Calculated properties

Q: What does r²SCAN give for the CrAu4(231) surface [I4/m, #87]?
A: The WF is 4.9 eV.

Q: What does r²SCAN give for the ordered CoGe0.5Si0.5(102) surface [P21, #4] (no spin)?
A: The WF is 4.7 eV.

Task: estimate the r²SCAN result for the NdAg2Ge2(001) surface [I4/mmm, #139] (a half layer of Ag termination above Ge).
Answer: WF 3.8 eV

Task: estimate the r²SCAN result for the SrAu3In3(001) surface [Pmmn, #59] (2 In termination above Au).
Answer: WF 4.0 eV

Task: estimate the r²SCAN result for the P3-NaVS2(01-15) surface (Na termination above VS2 and Na).
Answer: WF 3.9 eV

Task: estimate the r²SCAN result for the (10-10) surface of CrRhAs [P-62m] (ending in Cr over As).
Answer: WF 4.3 eV

Task: estimate the GAM result for the Ti3AgTe6(11-20) surface [R-3, #148] (9.8 Å film).
Answer: WF 4.8 eV

Q: What does r²SCAN give for the CaSc2Rh3(001) surface [P4/mmm, #123]?
A: The WF is 2.4 eV.

Q: What does r²SCAN give for the Ca3Zn9Al2(011) surface [Immm, #71] (Zn termination above Zn and CaZnAl)?
A: The WF is 3.9 eV.

Task: estimate the r²SCAN result for the (101) surface of Ca12Zn5In [Immm] (ending in In over Zn).
Answer: WF 3.4 eV

Q: What does r²SCAN give for the Hf2PdSb3(001) surface [P-4m2, #115] (Sb termination above Hf)?
A: The WF is 4.9 eV.

Q: What does r²SCAN give for the YVB4(010) surface [Pbam, #55] (2 B termination above Y)?
A: The WF is 4.2 eV.

Task: estimate the r²SCAN result for the PrPd2As2(105) surface [I4/mmm, #139].
Answer: WF 3.6 eV

Q: What does MVS give for a film, in (111) orientation, of YbSn3 (about 11 Å thick, with In for the outermost Sn)?
A: The WF is 3.8 eV.

Q: What does LDA give for the (101) surface of PdAuAl4 [P4/mmm] (3.4 Å film) (remark: doubtful)?
A: The WF is 4.4 eV.

Task: estimate the r²SCAN+SOC result for the VRu3(10-10) surface [P63/mmc, #194] (4.7 Å film).
Answer: WF 4.8 eV

Task: estimate the r²SCAN result for the SrAlSi(10-10) surface [P-6m2, #187] (a half layer of Sr termination above Al).
Answer: WF 2.9 eV

Q: What does r²SCAN give for the (103) surface of NbNiAs2 [Pnma] (no spin)?
A: The WF is 4.8 eV.

Task: estimate the r²SCAN result for the YMn2GeSi(100) surface [I4mm, #107] (3.9 Å film).
Answer: WF 4.1 eV

Q: What does r²SCAN give for the perovskite-type LuRh3B(111) surface (a half layer of B termination above LuRh3)?
A: The WF is 4.7 eV.

Task: estimate the r²SCAN result for the ZrPtSi(001) surface [Pnma, #62] (Pt termination above Si).
Answer: WF 4.3 eV

Q: What does r²SCAN give for the (100) surface of NdPaC2 [P2/m]?
A: The WF is 2.5 eV.

Q: What does PBEsol give for the Ti2Si(111) surface [I4/mcm, #140]?
A: The WF is 4.0 eV.

Task: estimate the r²SCAN result for the BaMg6Ag4(11-20) surface [P-6m2, #187] (Mg2Ag termination above BaMg2Ag2).
Answer: WF 3.4 eV